r²SCAN run on Nb2LaFrO7 (#123) finished: 2p orbital population per O atom (occupied states) = 4.9, barycentre of the filled part of the O 2p band referenced to the valence band edge Ev = -2.32 eV
PBE0 run on m-zirconia, aluminum–nitrogen defect pair (Al(Zr)–N(O)) finished: (3+/2+) level relative to the valence band maximum = 2.09 eV
DD-RSH-CAM run on SnSr6O8 (#225), interstitial tin (Sn(i)) (remark: further charges may be stable) finished: (4+/3+) level relative to the valence band maximum = 2.53 eV, (4+/3+) level's depth below the conduction band minimum = 3.16 eV, (3+/2+) level relative to the valence band maximum = 2.72 eV, (3+/2+) level's depth below the conduction band minimum = 2.97 eV, (2+/0) level relative to the valence band maximum = 4.83 eV, (2+/0) level's depth below the conduction band minimum = 0.86 eV
r2SCAN+U run on MgV4O10 (Amm2), at 300 K finished: median group velocity of heat-carrying phonons along the direction of lowest thermal conductivity = 2.8 km s⁻¹, median phonon lifetime (heat-carrying modes, minimum-κ direction) = 5.8 ps